| formula | space group | theory | remark | result |
|---|---|---|---|---|
| B$_{4}$NP$_{3}$ | P3m1 | vdW-DF3-opt2 | - | unit cell volume 82.44 Å³; number of formula units Z 1; volume per atom 10.31 Å³ |
| MnPtSb | P4$_{2}$/mmc | PET-OMat-S (machine-learned potential) | - | unit cell volume (Z = 2) 123.6 Å³ |
| C$_{8}$H$_{12}$S$_{2}$ | Cmce | r2SCAN+rVV10 | - | volume of the conventional unit cell 793.8 Å³; number of atoms in the cell 88 |
| TaCu$_{2}$ | Immm | PBEsol | - | cell volume V (6 atoms) 81.32 Å³ |
| FeC$_{2}$N$_{2}$S$_{2}$ | C2/m | r2SCAN+rVV10 | not the ground state | unit cell volume 230.2 Å³; number of atoms in the cell 14 |
| RuCuAl | P4/nmm | HSE06 | - | unit-cell volume (6 atoms) 77.28 Å³ |
| Ca$_{3}$MgF$_{8}$ | Immm | PBEsol | - | cell volume (24 atoms) 346.4 Å³; volume per atom 14.43 Å³ |
| Ga$_{4}$ScAl$_{3}$P$_{8}$ | Fmm2 | PBEsol | - | unit cell volume (Z = 4) 1337 Å³ |
| K2Pt | Fm-3m | HSE06 | doubtful: two programs disagree under PBEsol | cell volume V 451.4 Å³; number of formula units Z 4; volume per atom 37.61 Å³ |
| rhombohedral LaGaO3 | R-3c | r2SCANh | - | volume of the unit cell (hexagonal axes, Z = 6) 351.0 Å³ |
| TbTaON$_{2}$ | Pnma | PBE | - | unit cell volume 250.6 Å³; number of atoms in the cell 20; volume per atom 12.53 Å³ |
| Zn$_{3}$Ag | P$\bar{6}$m2 | r2SCAN | - | conventional cell volume 59.98 Å³; number of atoms in the cell 4; volume per atom 14.99 Å³ |